Calculated properties

[DFT (r2SCAN)] VAs2 [C2/m]: C_abs/V of a small sphere in water (400–700 nm) = 6.7 μm²/μm³, C_abs/V of a small sphere in water (700–1350 nm) = 2.5 μm²/μm³
[DFT (r2SCAN)] tetragonal Ca2Pd4AlSn3 [P-4m2]: density of electronic states at εF = 0.51 per eV per atom
[r2SCAN+U] tetragonal Sr4CuZnW2O12 [P4/m]: principal EFG component Vzz at the Sr site = -4.11 ×10²¹ V/m², EFG asymmetry (Sr) = 0.23, Sr quadrupolar coupling magnitude = 30.3 MHz, Sr NQR frequency ν_NQR (highest line) = 5.03 MHz, principal EFG component Vzz at the Cu site = -25.3 ×10²¹ V/m², EFG asymmetry (Cu) = 0.00
[DFT (r2SCAN)] alpha-PbO2-type MgF2: shear elastic modulus = 53.2 GPa, E = 136 GPa, transverse contraction ratio = 0.28, mass density = 3.22 g cm⁻³, bulk modulus = 101 GPa, universal anisotropy = 0.44 [experiment: bulk modulus = 69 GPa (α-PbO2 type); MgF2 (P42/mnm): Young's modulus = 142 GPa (polycrystal, 293 K, hot pressed), Poisson's ratio = 0.269; MgF2 (sellaite, P42/mnm): density = 3.177 g/cm³ (X-ray); MgF2 (tetragonal, P42/mnm): shear modulus = 54.66 GPa]
[DFT (r2SCAN)] amorphous W0.6B0.4 (remark: a learned potential made the glass): ρ = 15.7 g cm⁻³
[DFT (r2SCAN)] Mn4P6N12S [I-43m], at 600 K: monoisotopic lattice thermal conductivity = 12 W/m·K, constant-volume volumetric heat capacity ρc_v = 2.81 MJ/(m³ K), anharmonic phonon line width in % of frequency (heat-capacity-weighted average) = 1.6, 100 × F_cubic/F_harmonic at classical thermal displacements = 17
[DFT (r2SCAN)] tetragonal Sc2Ni3PtSi4 [P-4m2]: mass density = 6.72 g cm⁻³
[r2SCAN+U+rVV10] MnSnI4 [C2/m]: E_above_hull = 16 meV atom⁻¹, mass density = 5.02 g cm⁻³, formation energy E_f calculated with spin–orbit coupling (SOC) = -0.650 eV atom⁻¹
[DFT (r2SCAN)] monoclinic CuGa2VN4 [Pc]: magnetic moment per atom = 0.00 μB/atom
[DFT (r2SCAN)] tetragonal PtB [I4/mmm]: smallest boron–boron separation d_min = 1.71 Å, shortest Pt–B distance = 2.17 Å
[DFT (r2SCAN)] Cu4ScTe4 [I-42m]: Cu-3d N(EF) per eV per Cu atom = 0.32, Sc-3d N(EF) per eV per Sc atom = 0.48, Te-5s N(EF) per eV per Te atom = 0.008, Te-5p N(EF) per eV per Te atom = 0.55
[r2SCAN+rVV10] marcasite-type CuSe2(010)/A-type Nd2O3(0001) stack (remark: this method failed a lab check: work of separation): work of separation = 0.38 J/m^2
[HSE12s] orthorhombic Ta2VN3 [Ima2]: calculated bandgap energy = 0.00 eV
[HSE06 + spin-orbit coupling] C8H8O4Zn [P-1], electrons: (S²σ/τ)_max at T = 300 K = 4.4 ×10¹⁰ W/(m K² s), (S²σ/τ)_max at T = 600 K = 8.0 ×10¹⁰ W/(m K² s), (S²σ/τ)_max at T = 900 K = 9.6 ×10¹⁰ W/(m K² s)
[r2SCAN+rVV10] monoclinic LaAgBr4 [C2/m]: hole effective mass along [010] = 0.64 m_0, hole eff. mass (8° from a) = 2.2 m_0, mh* (8° from c*) = 8.5 m_0
[DFT (r2SCAN)] tetragonal Ni2PtCu [I4/mmm]: formation enthalpy = -0.07 eV atom⁻¹
[DFT (r2SCAN)] tetragonal Ni5SnB [P4/mmm]: magnetisation μ0M = 0.053 T, electron spin polarisation at εF = -31 %
[DFT (r2SCAN)] rhombohedral Ti3N [R-3c]: Ti-3d N(EF) per eV per Ti atom = 0.89, N-2p N(EF) per eV per N atom = 0.094
[DFT (r2SCAN)] tetragonal Mg2NbIn4 [I4/mmm]: average volume of magnesium atoms by Bader partitioning = 7.0 Å3, average volume of niobium atoms by Bader partitioning = 22.6 Å3, average volume of indium atoms by Bader partitioning = 30.5 Å3
[HISS] hexagonal SrBi2O6(10-11) surface [P63/mcm], 6.6 Å thick layer: surface ionization energy = 8.66 eV
[r2SCAN+rVV10] monoclinic Zr3BiTe [P21/m]: C11 = 156 GPa, C12 = 75.8 GPa, C13 = 40.7 GPa, C22 = 133 GPa, C23 = 52.1 GPa, C33 = 115 GPa
[r2SCAN+rVV10] orthorhombic SiSe2: mass density = 3.68 g cm⁻³, energy relative to competing phases = 15 meV atom⁻¹, atomisation energy per atom = 3.90 eV atom⁻¹ [experiment: density = 3.65 g/cm³; SiSe2 (phase not stated): cohesive energy = 3.61 eV per atom (heats of formation)]
[hybrid DFT (HSE06)] monoclinic MgCdBe2S4 [P21], carriers: electrons: minimum vertical separation between the two lowest conduction bands near the CBM (HSE06, up to 5 eV) = 0.42 eV
[r2SCAN+rVV10 shifted to the HSE06 gap] rhombohedral TlAgB2Cl8 [R-3]: direct absorption edge (α = 1 μm⁻¹) = 5.87 eV, calculated offset of the absorption onset above the band gap = 0.30 eV, direct absorption edge (α = 10 μm⁻¹) = 6.39 eV, α at 589 nm (direct transitions only) = 0.00 per μm, theoretical maximum power conversion efficiency of a 0.5 μm thick solar cell from direct absorption = 0.0 %
[r2SCAN with HSE06 band edges] hexagonal BaTiO3, lanthanum-for-barium substitution (La_Ba), 2b site (0, 0, 0.25) (remark: further charges may be stable; The perfect crystal gains by a distortion that a defect or a carrier set off in another calculation, so it is probably unstable at 0 K, and these numbers are for the undistorted form): transition level ε(+1/0) measured down from the CBM = 0.00 eV
[r2SCAN+U] rhombohedral Li2CdMnF6 [R3]: density-of-states mass of conduction electrons = 0.36 m_0, conduction band effective density of states Nc at 300 K = 5.3e+18 cm^-3, spacing of the two lowest conduction bands in the spin channel of the CBM = 4.25 eV, ΔE from CBM to opposite-spin CBM = 0.28 eV, mh = 20 m_0, valence band DOS mass = 22 m_0
[DFT (r2SCAN)] monoclinic Sc2ZrAu3 [P2/m]: mean net atomic charge of Sc from Bader analysis = 1.63 e, mean net atomic charge of Zr from Bader analysis = 1.53 e, mean net atomic charge of Au from Bader analysis = -1.60 e
[DFT (r2SCAN)] CaNi5Si2 [Immm], (011) surface, ending in Ni over Si: work function Φ = 4.47 eV
[r2SCAN+rVV10] Rb4TlNp3Se8 [R-3m]: shortest Np–Se distance = 2.89 Å, shortest Tl–Se distance = 3.07 Å, shortest Rb–Se distance = 3.34 Å
[DFT (r2SCAN)] Sc4Ru2PdIn [R-3m]: wavelength of the dip in R(λ) = 440 nm, reflectance at the dip minimum = 41 %
[DFT (r2SCAN)] PrPtSn [Pnma]: C11 = 157 GPa, C12 = 58.6 GPa, C13 = 71.4 GPa, C22 = 174 GPa, C23 = 104 GPa, C33 = 162 GPa
[r2SCAN + spin-orbit coupling] orthorhombic CsCuS4 [P212121]: valence-band spin-splitting energy = 7 meV, conduction-electron spin splitting = 4 meV